First-principles data

Calculations on cubic Na<sub>2</sub>WO<sub>4</sub> with r2SCAN's bands fitted to HSE06's (with spin-orbit coupling) yield a SOC-included HSE06 gap of the input bands of 6.81 eV.
Calculations on AsTe2 (space group P21/c) (temperature: 900, bands: hse06, carriers: electrons, doping: 19) with r2SCAN's bands fitted to HSE06's (with spin-orbit coupling) yield a SOC-included HSE06 gap of the input bands of 0.88 eV.
With r2SCAN's bands fitted to HSE06's (with spin-orbit coupling), we obtain for hexagonal ScInO<sub>3</sub> (space group No. 185) a SOC-included HSE06 gap of the input bands of 3.47 eV.
Calculations on tetragonal Tl<sub>2</sub>ZnSiTe<sub>4</sub> (space group No. 121) (temperature: 900, bands: hse06, carriers: holes, doping: 19) with r2SCAN's bands fitted to HSE06's (with spin-orbit coupling) yield a SOC-included HSE06 gap of the input bands of 0.74 eV.
Calculations on beta-Ga2Se3 (space group Cc) with r2SCAN's bands fitted to HSE06's (with spin-orbit coupling) yield a SOC-included HSE06 gap of the input bands of 2.04 eV.
Calculations on SnHfTe4 (space group Cmc21) with r2SCAN's bands fitted to HSE06's (with spin-orbit coupling) yield a SOC-included HSE06 gap of the input bands of 0.31 eV.